Calculated properties

DFT (r2SCAN) run on YZn3N3 (P63/mmc), at 300 K finished: 50% thermal conductivity accumulation frequency = 106 1/cm, 90% thermal conductivity accumulation frequency = 223 1/cm
DFT (r2SCAN) run on Y3LaS6 (#11), calculated at 600 K finished: 50% thermal conductivity accumulation frequency = 49 1/cm, 90% thermal conductivity accumulation frequency = 124 1/cm
DFT (r2SCAN) run on Ca2NCl (calcium nitride chloride) (#166), calculated at 300 K finished: 50% thermal conductivity accumulation frequency = 112 1/cm, 90% thermal conductivity accumulation frequency = 232 1/cm
r²SCAN+rVV10 run on ordered AgInTe1.5Se0.5 (#5), calculated at 300 K finished: 50% thermal conductivity accumulation frequency = 18 1/cm, 90% thermal conductivity accumulation frequency = 70 1/cm
r²SCAN+U+rVV10 run on MoOF3 (molybdenum oxytrifluoride) (#8), calculated at 300 K finished: 50% thermal conductivity accumulation frequency = 82 1/cm, 90% thermal conductivity accumulation frequency = 211 1/cm
r²SCAN+U run on FeNi3BaO8 (#12), calculated at 600 K finished: 50% thermal conductivity accumulation frequency = 125 1/cm, 90% thermal conductivity accumulation frequency = 277 1/cm
DFT (r2SCAN) run on LiDyP4O12 (lithium dysprosium tetraphosphate) (#15), calculated at 600 K finished: 50% thermal conductivity accumulation frequency = 57 1/cm, 90% thermal conductivity accumulation frequency = 535 1/cm
DFT (r2SCAN) run on VCrMn2Se6 (#146), calculated at 300 K finished: 50% thermal conductivity accumulation frequency = 53 1/cm, 90% thermal conductivity accumulation frequency = 114 1/cm
DFT (r2SCAN) run on Ca3Si9B36C (#160), calculated at 300 K finished: 50% thermal conductivity accumulation frequency = 104 1/cm, 90% thermal conductivity accumulation frequency = 239 1/cm
DFT (r2SCAN) run on Ba3Sr2Si2N6 (C2/c), at 300 K finished: 50% thermal conductivity accumulation frequency = 45 1/cm, 90% thermal conductivity accumulation frequency = 184 1/cm
DFT (r2SCAN) run on Bi2NdO4Cl (#123), calculated at 300 K finished: 50% thermal conductivity accumulation frequency = 62 1/cm, 90% thermal conductivity accumulation frequency = 290 1/cm
r²SCAN+rVV10 run on Sr3BiN (P63/mmc), at 600 K finished: 50% thermal conductivity accumulation frequency = 52 1/cm, 90% thermal conductivity accumulation frequency = 188 1/cm
r²SCAN+rVV10 run on CuYBaSe3 (#63), calculated at 300 K finished: 50% thermal conductivity accumulation frequency = 44 1/cm, 90% thermal conductivity accumulation frequency = 128 1/cm
DFT (r2SCAN) run on gamma-MoC (P-6m2), at 600 K finished: 50% thermal conductivity accumulation frequency = 181 1/cm, 90% thermal conductivity accumulation frequency = 255 1/cm
r²SCAN+rVV10 run on SmRbS2 (#166), calculated at 600 K finished: 50% thermal conductivity accumulation frequency = 53 1/cm, 90% thermal conductivity accumulation frequency = 108 1/cm
DFT (r2SCAN) run on Cu2In2Se3S (C2), at 300 K finished: 50% thermal conductivity accumulation frequency = 26 1/cm, 90% thermal conductivity accumulation frequency = 56 1/cm